Simulation summary

- Co4Ga (space group R-3m): PBEsol+DMFT at 600 K with a fixed double counting, paramagnetic charge gap of the paramagnetic DMFT solution 0.0 eV, DMFT mass enhancement 1/Z 3.43, DMFT-calculated electronic heat capacity coefficient per f.u. 180.5 mJ/(mol K²), largest unscreened (instantaneous) local moment along one axis within DMFT 1.71 μ_B, largest screened local moment along one axis from paramagnetic DMFT 1.19 μ_B
- Mg2Al2Te2S3 (space group P-3m1), holes: r2SCAN + SOC thermopower S with 1e+18 carriers/cm³ at 600 K 505 μV K⁻¹, thermopower S with 1e+19 carriers/cm³ at 600 K 310 μV K⁻¹, thermopower S with 1e+20 carriers/cm³ at 600 K 134 μV K⁻¹, thermopower S with 1e+21 carriers/cm³ at 600 K 39 μV K⁻¹
- Gd3RhAl3Ge2 (space group P-62m): r2SCAN Gd local moment 7.09 μ_B, Ge local moment -0.07 μ_B
- Ni3Ga (space group I4/mmm): PBEsol E_form -0.30 eV per atom